Calculated properties

[DFT-r2SCAN] Ti4Ir2Zn3 (C2/m): N(EF) with SOC = 0.71 per eV per atom, SOC-corrected cohesive energy = 4.49 eV per atom
[r²SCAN with HSE06 band edges] Si(110)–Cr3Si interface, with segregated Ga (remark: this method failed its lab check): Schottky barrier Φn = 0.44 eV, Schottky barrier Φp = 0.68 eV
[HSEsol] (010)-oriented TiSi3C4 surface (Cm), t_film = 4.7 Å: valence band maximum below the vacuum level = 5.19 eV
[DFT-r2SCAN] CrGa2 (P4/mmm): rigidity modulus = 52.7 GPa, modulus of elasticity in tension = 128 GPa, Poisson coefficient = 0.21, density ρ = 6.18 g cm⁻³, bulk modulus = 73.2 GPa, universal anisotropy = 2.6
[DFT-r2SCAN] Nb9Pt4Ga (I4/mcm): average partial charge on niobium by Bader partitioning = 0.76 e, average partial charge on platinum by Bader partitioning = -1.46 e, average partial charge on gallium by Bader partitioning = -1.01 e
[DFT-r2SCAN] TaRuZn (Cmcm): volume-specific absorption cross-section σ_abs/V of a small sphere in H₂O (400–700 nm) = 9.9 μm²/μm³, volume-specific absorption cross-section σ_abs/V of a small sphere in H₂O (700–1350 nm) = 6.1 μm²/μm³
[DFT-r2SCAN] CaSc6Se8 (Fm-3m): computed Eg = 0.00 eV
[SOGGA] TaNb2IrNi2 (I4/mmm): atomic volume = 14.4 Å3/atom